Simulation summary

[r2SCANh] NaLuO2 (R-3m, #166): volume = 13 Å3/atom
[r2SCAN with spin–orbit coupling] ordered In2.5Ga0.5F4 (I-4, #82), valence-band holes: thermoelectric power (TEP) at 900 K with doping of 1e+18 per cubic centimetre = 847 μV K⁻¹, thermoelectric power (TEP) at 900 K with doping of 1e+19 per cubic centimetre = 649 μV K⁻¹, thermoelectric power (TEP) at 900 K with doping of 1e+20 per cubic centimetre = 450 μV K⁻¹, thermoelectric power (TEP) at 900 K with doping of 1e+21 per cubic centimetre = 252 μV K⁻¹
[HSE06] ordered Mg0.5Cd0.5Se0.25Te0.75 (Pmm2, #25), neutral Te-site vacancy (site 2 of 2), 32 atoms per supercell: average outward displacement of the defect's nearest neighbors = -0.179 Å, maximum host-atom displacement = 0.853 Å
[r2SCAN] Zn3Sn2O7 (Cmc2_1, #36), for T = 300 K: phonon frequency below which 50% of the heat is carried for a grain size of 100 nm = 72 cm⁻¹, phonon frequency below which 90% of the heat is carried for a grain size of 100 nm = 223 cm⁻¹